First-principles data

* LuSeF (space group #194): r²SCAN (remark: without LO-TO splitting) maximum zone-center phonon frequency (no LO-TO splitting) 354 cm^-1
* Cu₂ZnSiSe₂S₂ (space group #5): strained cells' levels (r²SCAN, without spin-orbit coupling) valence-band deformation potential 1.6 eV
* amorphous Hf–Sc–Si–Al–O–N (23.3 at.% Hf, 9.2 at.% Sc, 5.6 at.% Si, 2 at.% Al, 29.9 at.% O and 29.9 at.% N): r²SCAN+rVV10 (remark: a learned potential made the glass; this method failed its lab check; its conductivities tend to be low) k_AF (T = 100 K) 0.361 W/m·K, k_AF (T = 150 K) 0.505 W/m·K, k_AF (T = 200 K) 0.618 W/m·K, k_AF (T = 250 K) 0.702 W/m·K, k_AF (T = 400 K) 0.844 W/m·K, k_AF (T = 500 K) 0.889 W/m·K
* Mg₆Ga₂N (space group #225): r²SCAN modulus of rigidity (G) 29.7 GPa, Young's modulus 76.6 GPa, transverse contraction ratio 0.29, density 3.15 g/cm^3, K 60.0 GPa, universal anisotropy factor A_U 2.0
* 2H-tantalum disulfide (space group #194), Bi_Ta, 5.56% Bi: r²SCAN+D3(BJ) a 3.352 angstrom, c-axis lattice parameter 12.12 angstrom, mean dopant-site bond length (CN = 6) 2.690 angstrom, per-atom volume change ΔV/V_0 2.287 %
* Cu₃PSe₃S (space group #8), Seᵢ, in the growth that favours it most: r²SCAN with HSE06 band edges E_form (E_F at midgap) 2.39 eV
* CrV₂Te₄ (space group #12): r²SCAN tellurium 5p occupation number per atom 4.5, occupied Te 5p band center relative to the Fermi level -3.18 eV
* CaB₄O₇ (calcium tetraborate) (space group #63): SevenNet-0 (machine-learned potential) (remark: without LO-TO splitting) maximum zone-center phonon frequency (no LO-TO splitting) 1179 cm^-1
* SrVP₂O₈ (space group #12), neutral Va_O (site 3 of 3), 48-atom cell: r²SCAN net spin magnetic moment per cell 4 μ_B, largest local magnetic moment (spin contribution) 0.858 μ_B
* Co8GeS8 (space group Fm-3m), double counting: fixed, bands: r2scan, kelvin: 600: r²SCAN+DMFT at 600 K with a fixed double counting share of the density of states projected onto magnetic ions at the poorer gap edge in dynamical mean-field theory (0 if there is no gap or a wide band sets it) 0.00 %
* AgMnPaS₄ (space group #74): r²SCAN Néel transition temperature 47 K, T_ord (mean field) 64 K, Curie–Weiss temperature -86 K, bandwidth of the spin-wave dispersion 7.8 meV, maximum magnon velocity v_max 4.5 km/s, smallest spin wave velocity 3.3 km/s
* KLiTe (space group #129): r²SCAN+rVV10 and r²SCAN electron Fröhlich parameter α_e 1.38, polaron binding energy for electrons 35 meV, polaronic electron mass 0.34 m₀, mean polar LO phonon energy 25 meV